Calculated properties

At the DFT (LDA) level, ZrRhIr₂Au₂ (No. 12) shows a mass density of 17.45 g/cm3, an energy above the convex hull of competing phases of 48 meV per atom and a density of states at the Fermi level of 0.67 per eV per atom.

According to DFT-r2SCAN, SrCaLaBiO6 (Pc) has a frequency of the highest polar LO mode of 618 cm⁻¹.